Simulation summary

crystal & space group & functional & result \\
\hline
Mo & Im-3m & DFT (PBEsol) & unit cell volume (2 atoms) 30.64 Å³ \\
HfZrLiAg & P4mm & optB86b-vdW & unit cell volume 77.18 Å³; number of formula units Z 1 \\
KSnTe$_2$ & I4/mcm, No. 140 & vdW-DF-cx & unit cell volume 544.6 Å³; number of atoms in the cell 16; volume per atom 34.04 Å³ \\
AcAuTl & F-43m & DFT (r2SCAN) & volume of the conventional unit cell (Z = 4) 378.5 Å³ \\
W$_3$Zr$_2$Si$_4$ & C2/m, No. 12 & rev-vdW-DF2 & cell volume V (18 atoms) 288.0 Å³ \\
BaPt2InSn & P21/m & DFT (PBEsol) & cell volume V (10 atoms) 237.7 Å³ \\
CaLaAuGa & F-43m, No. 216 & DFT-LDA & unit cell volume 380.1 Å³; number of formula units Z 4 \\
Li$_9$Zn$_9$Pb$_2$ & I-4, No. 82 & DFT (r2SCAN) & unit-cell volume 619.6 Å³; number of atoms in the cell 40 \\
carbon disulphide & C2/c, No. 15 & PET-OMAD-S+D3(BJ) (machine-learned potential) & unit-cell volume 279.8 Å³; number of atoms in the cell 12; volume per atom 23.32 Å³ \\
Ti$_2$NbPt$_3$ & Imma, No. 74 & DFT (r2SCAN) & volume of the unit cell (Z = 4) 374.9 Å³; volume per atom 15.62 Å³ \\
ZnSiP2 & Pmm2 & revPBE & unit cell volume (Z = 1) 79.67 Å³ \\
ZrCo$_7$ & Fm-3m, No. 225 & DFT (r2SCAN) & volume of the unit cell 387.2 Å³; number of formula units Z 4 \\
SnSi$_5$C$_3$Ge$_3$ & P3m1, No. 156 & PET-OMat-S (machine-learned potential) & cell volume V (12 atoms) 200.4 Å³ \\
Mg$_2$Al$_2$C$_2$S & R-3m, No. 166 & r2SCAN+rVV10 & cell volume (hexagonal axes) 271.1 Å³; number of formula units Z 3 \\
NaCl-type aluminium phosphide & - & PET-OMAD-S (machine-learned potential) & conventional cell volume (8 atoms) 127.0 Å³; volume per atom 15.88 Å³ \\
hcp Tc & P63/mmc & DFT-LDA & cell volume V 27.50 Å³; number of atoms in the cell 2 \\
CrGa & Fd-3m, No. 227 & SevenNet-0 (machine-learned potential) & volume of the unit cell 217.5 Å³; number of formula units Z 8 \\
Ag$_5$Al & P-62m, No. 189 & EAM (force field) & unit cell volume (6 atoms) 102.6 Å³; volume per atom 17.09 Å³ \\
Mg$_4$YNbO$_8$ & I-4, No. 82 & SevenNet-l3i5 (machine-learned potential) & unit cell volume (28 atoms) 411.3 Å³ \\
CoZnCr$_4$O$_8$ & F-43m, No. 216 & DFT (r2SCAN) & cell volume V (56 atoms) 582.7 Å³ \\
Hf$_2$ZrSn$_2$Te$_{10}$ & P-3m1, No. 164 & rev-vdW-DF2 & unit cell volume (15 atoms) 461.3 Å³ \\
L12 La$_3$In & Pm-3m, No. 221 & DFT (r2SCAN) & unit-cell volume (Z = 1) 131.2 Å³; volume per atom 32.80 Å³ \\
Ac$_3$LuO$_4$Se$_2$ & Cm, No. 8 & DFT (r2SCAN) & cell volume V (Z = 2) 429.6 Å³ \\
BaCaZrTiO$_6$ & P4mm, No. 99 & AM05 & unit-cell volume (10 atoms) 135.7 Å³ \\